amorphous Al70P30 oxide / r2SCAN+rVV10 (remark: a learned potential made the glass) / vibrational specific heat (harmonic, T = 500 K): 0.984 kJ/(kg K) / vibrational specific heat (harmonic, T = 600 K): 1.04 kJ/(kg K)